At the DFT (r2SCAN) level, LuSc2RhC4 (Immm) shows a net moment per formula unit of 0.00 μB.
According to r2SCAN+rVV10, V3As2Se3 (P21/m) (remark: the magnetic order is undecided) has a magnetic moment of 2.99 μB/formula unit.